First-principles data

Q: What does HSE give for MoNi [P2_1/m]?
A: The cell volume (Z = 2) is 50.88 Å³.

Task: estimate the revPBE+D3 result for orthorhombic SiS2 [Ibam].
Answer: conventional cell volume 267.5 Å³ and number of formula units Z 4

Task: estimate the GGA-PBEsol result for Mo [Im-3m].
Answer: cell volume V 30.69 Å³, number of atoms in the cell 2 and volume per atom 15.35 Å³

Task: estimate the PET-OMat-S (machine-learned potential) result for WPd2 [Immm].
Answer: conventional cell volume (6 atoms) 90.94 Å³

Q: What does GGA-PBEsol give for Pb2SnS3 [Immm]?
A: The volume of the unit cell is 300.6 Å³, the number of formula units Z is 2 and the volume per atom is 25.05 Å³.

Q: What does GGA-PBEsol give for MgSn4N5 [Immm]?
A: The cell volume (Z = 2) is 263.2 Å³ and the volume per atom is 13.16 Å³.

Q: What does GGA-PBEsol give for ScInGaAlN4 [Pm]?
A: The unit cell volume is 102.7 Å³ and the number of formula units Z is 1.

Q: What does DFT-LDA give for FeMn2Ni [P4/mmm]?
A: The cell volume V (Z = 1) is 39.56 Å³.

Task: estimate the SCAN result for skutterudite iridium triantimonide.
Answer: cell volume 796.8 Å³, number of atoms in the cell 32 and volume per atom 24.90 Å³

Task: estimate the r²SCAN result for Sc2Hf5ZrN8 [I4/mmm].
Answer: volume of the conventional unit cell 368.5 Å³ and number of atoms in the cell 32

Q: What does GGA-PBEsol give for MoPt4 [I4/m]?
A: The volume of the conventional unit cell (Z = 2) is 149.4 Å³.

Q: What does r2SCAN+rVV10 give for Sr2AgZn7 [Amm2]?
A: The unit cell volume (20 atoms) is 402.0 Å³ and the volume per atom is 20.10 Å³.

Task: estimate the HSE result for La3BiAs2 [Immm].
Answer: unit cell volume (12 atoms) 381.3 Å³ and volume per atom 31.77 Å³

Task: estimate the SevenNet-l3i5 (machine-learned potential) result for SrAuGa2Sn [Imm2].
Answer: volume of the unit cell (10 atoms) 238.8 Å³

Q: What does r²SCAN give for Cs2Sr8Si3S5 [Fmm2]?
A: The unit-cell volume is 2392 Å³ and the number of atoms in the cell is 72.

Q: What does r²SCAN give for rock-salt zirconium nitride [Fm-3m]?
A: The volume of the unit cell (Z = 4) is 96.58 Å³.

Q: What does SOGGA give for CaCoCu2 [R3m]?
A: The volume of the unit cell (hexagonal axes) is 204.6 Å³ and the number of atoms in the cell is 12.

Task: estimate the r²SCAN result for ZrTi2 [P6/mmm].
Answer: unit cell volume 58.86 Å³ and number of atoms in the cell 3

Q: What does r²SCAN give for LaIr2B2N [I4/mmm]?
A: The unit-cell volume is 153.6 Å³ and the number of atoms in the cell is 12.

Q: What does r2SCAN+D3(BJ) give for CuAuS4Cl2 [C2]?
A: The cell volume V (16 atoms) is 373.2 Å³ and the volume per atom is 23.32 Å³.

Q: What does PBEsol+U give for CuAlSSe [I212121]?
A: The unit cell volume (Z = 4) is 315.0 Å³ and the volume per atom is 19.69 Å³.

Task: estimate the r²SCAN result for Li2CaNpS4 [I-4m2].
Answer: unit cell volume (Z = 2) 336.5 Å³

Task: estimate the GGA-PBEsol result for CaYAgSe3 [Cmcm].
Answer: unit-cell volume (24 atoms) 563.2 Å³ and volume per atom 23.47 Å³

Task: estimate the r2SCAN+rVV10 result for In12P10S3 [Cc].
Answer: cell volume (100 atoms) 2585 Å³ and volume per atom 25.85 Å³